Zr4CoRh (P4/nmm), 2 + 2 superlattice by DFT-r2SCAN => DOS within ~0.4 eV of E_F 0.820 states/eV per atom, spin polarisation near the Fermi level -2.02 %, maximum local spin moment 1.572 μB